Computed values

r²SCAN gives tetragonal FePd5P [P4/mmm] a plasma frequency of 2.89 eV, a rms Fermi velocity of 4.32 ×10⁵ m/s, a resistivity times mean free path of 27.7 ×10⁻¹⁶ Ω m², a lowest plasma frequency of 2.43 eV, a highest plasma frequency of 3.09 eV and a resistivity times mean free path along best axis of 22.8 ×10⁻¹⁶ Ω m².
r2SCAN+U predicts that triclinic V2O3F3 [P1] has an elastic constant (C24) of 17.0 GPa, an elastic constant (C25) of -3.6 GPa, an elastic constant (C26) of 6.0 GPa, an elastic constant (C34) of 0.0 GPa, an elastic constant (C35) of 0.0 GPa and an elastic constant (C36) of -3.4 GPa.
r2SCAN+rVV10 predicts that monoclinic CsCuCrTe2Se [P21/m] has a nearest neighbours (Cu–Se) of 2.40 Å, a nearest neighbours (Cr–Se) of 2.56 Å, a nearest neighbours (Cu–Te) of 2.59 Å, a nearest neighbours (Cr–Te) of 2.73 Å and a nearest neighbours (Cs–Se) of 3.56 Å.
r²SCAN gives orthorhombic Gd2Ni2In [Cmmm] a quadrupole coupling size (Ni) of 21.3 MHz, a highest NQR line (Ni) of 11.4 MHz, a field gradient Vzz (In) of -12.4 ×10²¹ V/m², a field gradient's asymmetry (In) of 0.22, a quadrupole coupling size (In) of 231 MHz and a highest NQR line (In) of 38.4 MHz.